Simulation summary

We ran r2SCAN meta-GGA on Ho3Cu4Si4 (Immm) and found that its unscreened plasma energy of free electrons is 3.19 eV, its least unscreened plasma energy over polarisations is 2.46 eV, its lowest plasmon is 16.17 eV, its sunlight absorbed by an opaque piece is 51 %, its daylight through a 10 nm film is 26 % and its width of hyperbolic range is 0.00 eV.
When Sr2Ag3Al4Sn (P-4m2, No. 115) is calculated with r2SCAN meta-GGA, the unscreened plasma energy of free electrons is 4.88 eV, the least unscreened plasma energy over polarisations is 3.82 eV, the lowest plasmon is 12.03 eV, the plasmonic quality −ε1/ε2 at 633 nm is 0.12, the sunlight absorbed by an opaque piece is 37 % and the daylight through a 10 nm film is 25 %.
We ran r2SCAN meta-GGA on Y4Rh3Ga (Pmm2) and found that its unscreened plasma energy of free electrons is 2.56 eV, its least unscreened plasma energy over polarisations is 1.84 eV, its lowest plasmon is 12.58 eV, its plasmonic quality −ε1/ε2 at 633 nm is 0.24, its sunlight absorbed by an opaque piece is 40 % and its daylight through a 10 nm film is 26 %.
When La2MgRh3Ge4 (P-4m2, No. 115) is calculated with r2SCAN meta-GGA, the unscreened plasma energy of free electrons is 3.86 eV, the least unscreened plasma energy over polarisations is 2.28 eV, the lowest plasmon is 14.92 eV, the plasmonic quality −ε1/ε2 at 633 nm is 0.31, the sunlight absorbed by an opaque piece is 42 % and the daylight through a 10 nm film is 39 %.